Calculated properties

At the r²SCAN+rVV10 level, AcS (Fm-3m, cubic) shows an interband ε2 (0.5 eV) of 1.5, an interband ε2 (0.75 eV) of 3.7, an interband ε2 (1 eV) of 3.2, an interband ε2 (1.25 eV) of 2.4, an interband ε2 (1.5 eV) of 1.8 and an interband ε2 (2 eV) of 1.1. According to r²SCAN, a neutral vacancy on the Al sublattice in MAB phase manganese aluminium boride (Al-rich) has a change of net moment of 0.0 μB. At the r²SCAN level, Mg2MnNpO8 (Cmmm, orthorhombic) shows a sizes of spin moments (with spin-orbit coupling, Mn) of 2.09 μB and a net spin moment (with spin-orbit coupling) of 1.99 μB per formula unit. According to r²SCAN+U, brownmillerite Ca2FeGaO5 has an electrons per atom (filled shells, O 2p) of 5.2 and a band centre from the valence band top (filled shells, O 2p) of -2.99 eV. At the r²SCAN+rVV10 level, a film of Si (110) on ScF3 (100) shows a work of separation of 0.96 J/m², a shortest distance across of 1.74 Å and an interface dipole of -0.08 eV. According to r²SCAN+U, ferropseudobrookite (ferrous dititanate) has an elastic constant (C44) of 62.5 GPa, an elastic constant (C55) of 63.1 GPa and an elastic constant (C66) of 50.6 GPa. At the r²SCAN + spin-orbit coupling level, holes in Pb5ZrTi4O15 (Cmm2) shows a highest power factor over relaxation time (300 K) of 5.7 ×10¹⁰ W/(m K² s), a highest power factor over relaxation time (600 K) of 15 ×10¹⁰ W/(m K² s) and a highest power factor over relaxation time (900 K) of 26 ×10¹⁰ W/(m K² s). At the GGA-PBEsol level, SbAlO2S (P4mm, tetragonal) (remark: doubtful: the cell is unstable against strain in DFT) shows an elastic constant C11 of 225.0 GPa, an elastic constant C12 of 130.6 GPa, an elastic constant C13 of 68.30 GPa, an elastic constant C33 of 135.8 GPa and an elastic constant C44 of -13.77 GPa.